Crystal, Symmetry, Case, Functional, Remark, Result
Ca₃Cu₂Zn₇, R3̄m, -, r2SCAN meta-GGA, -, worst-axis ρ0λ 14.1 ×10⁻¹⁶ Ω m²
SnIr₂S₅, P2/m, -, r2SCAN+rVV10 and r2SCAN, -, electron Fröhlich parameter αe 0.494; electron polaron stabilization energy 14 meV; electron polaron effective mass 1.5 m0; effective longitudinal optical phonon frequency 28 meV
Ag₇Al, I4/mmm, -, HSE06 hybrid DFT, -, D(E) averaged from about 0.2 eV below to about 0.2 eV above EF 0.204 states/eV per atom
O₆₂.₅Al₂₅Si₁₂.₅ glass, -, "point defect Zn_{Al}, mean over sites", HSE06 hybrid DFT, this method failed its lab check; a learned potential made the glass; HSE06 spreads holes too much in silica; the carrier often lies away from the defect, ε(0/1-) − Ev 1.03 eV; Ec − ε(0/1-) 4.70 eV
C₂₀H₁₂Cd₃N₁₄S₆, P1̄, -, r2SCAN+rVV10, -, Bader volume averaged over Cd sites 15.6 Å³; Bader volume averaged over C sites 10.1 Å³; Bader volume averaged over N sites 16.0 Å³; Bader volume averaged over H sites 6.1 Å³; Bader volume averaged over S sites 29.8 Å³
SrLaZn₄, Imm2, -, r2SCAN meta-GGA, -, Sr 4d projected DOS at the Fermi level (states/eV per Sr atom) 0.91; La 5d projected DOS at the Fermi level (states/eV per La atom) 1.54; La 4f projected DOS at the Fermi level (states/eV per La atom) 0.19; Zn 3d projected DOS at the Fermi level (states/eV per Zn atom) 0.008
CdZnSe₂, Cm, mobile electrons, r2SCAN with spin–orbit coupling, -, thermopower at room temperature for a doping level of 1e+18 cm⁻³ -218 uV/K; thermopower at room temperature for a doping level of 1e+19 cm⁻³ -74 uV/K
WAlO₄, Cmmm, +0.75% uniaxial strain along [010], DFT (PBEsol), -, D(E) averaged from about 0.2 eV below to about 0.2 eV above EF 0.221 states/eV per atom; strain energy 0.631 meV atom⁻¹; axial stress under uniaxial loading (tensile positive) 2.732 GPa